{"compound": "tetragonal KNa2O(OH)", "space_group": "No. 107", "system": "Na_i defect, growth conditions most conducive to defect formation", "method": "r2SCAN with HSE06 band edges", "defect formation energy at the valence band maximum (q = +1) [eV]": -1.42, "defect formation energy at the valence band maximum (q = 0) [eV]": 2.38}
{"compound": "cubic ZnAl2S4 (110)/cubic HfO2 (110) interface", "method": "r2SCAN+rVV10", "work of separation (WoS) [J m⁻²]": 1.28, "closest atomic contact across the interface [Å]": 1.72, "interfacial dipole energy [eV]": 2.17}
{"compound": "orthorhombic Ce2PtGa intermetallic", "space_group": "No. 38", "method": "DFT (r2SCAN)", "D(EF) [per eV per atom]": 1.14}
{"compound": "cubic Pt7Cu intermetallic", "space_group": "No. 225", "method": "DFT (r2SCAN)", "superconducting critical temperature Tc at μ* = 0.10 [K]": 1.0, "superconducting critical temperature Tc at μ* = 0.16 [K]": 0.24}